First-principles data

With HSE06, we obtain for InCrBr3 in P21/c a calculated E_gap of 2.5 eV.
Calculations on SrCoAs2O7 in P21/c (at 300 K) with r2SCAN+U yield a lattice contribution to the thermal conductivity of 2.4 W/m-K, a lattice thermal conductivity κl in the absence of isotopic disorder of 2.4 W/m-K, a κL at 100 nm grain size of 1.9 W/m-K, a phonon thermal diffusivity of 1.1 mm²/s, a volumetric heat capacity at constant volume of 2.23 MJ/(m³ K) and an anharmonic phonon linewidth as a percentage of phonon frequency (weighted by heat capacity) of 2.2.
Calculations on TaNiSe5 in #63 with r2SCAN+rVV10 yield a C44 of 4.3 GPa, a C55 of 37.0 GPa and a C66 of 8.6 GPa.
With HSE06, we obtain for GaAlS3 in #9 a calculated Eg (direct) of 3.36 eV and a calculated band gap in the presence of spin-orbit coupling of 3.36 eV.